Computed values

ZnCdSeTe [Pmm2] was studied in PET-OMat-S (machine-learned potential), where its cell volume V (12 atoms) equals 356.1 Å³.
Within Stillinger-Weber (force field), ZnHgSe₂ [No. 115] is found to have a cell volume V of 101.3 Å³, a number of formula units Z of 1 and a volume per atom of 25.32 Å³.
Within r2SCAN, MoTcO6 [Fm-3m] is found to have a cell volume V of 425.3 Å³, a number of atoms in the cell of 32 and a volume per atom of 13.29 Å³.
PtNi3PbSi [P3m1] was studied in PBEsol, where its cell volume V (Z = 2) equals 168.9 Å³ and its volume per atom equals 14.08 Å³.
Within PBEsol, GaAlAsSb [No. 156] is found to have a cell volume V of 308.6 Å³, a number of atoms in the cell of 12 and a volume per atom of 25.72 Å³.
Within PET-OMat-S (machine-learned potential), Ti₂Si [No. 140] is found to have a cell volume V of 187.4 Å³ and a number of formula units Z of 4.
Within r2SCAN, CaZn₅ [No. 191] is found to have a cell volume V of 102.8 Å³ and a number of formula units Z of 1.
Within r2SCAN+rVV10, Li₂CoVO₄ [No. 7] is found to have a cell volume V (16 atoms) of 171.5 Å³ and a volume per atom of 10.72 Å³.
K₂BaGa₉ [No. 119] was studied in PBEsol, where its cell volume V (Z = 2) equals 564.0 Å³.
Within r2SCAN, Sc₅Ag₄Tl [No. 123] is found to have a cell volume V (Z = 1) of 205.4 Å³.
Within rSCAN, V₂Sb [No. 139] is found to have a cell volume V of 93.67 Å³ and a number of atoms in the cell of 6.
SnGe₂ [No. 180] was studied in PET-OMAD-S (machine-learned potential), where its cell volume V equals 190.5 Å³, its number of formula units Z equals 3 and its volume per atom equals 21.17 Å³.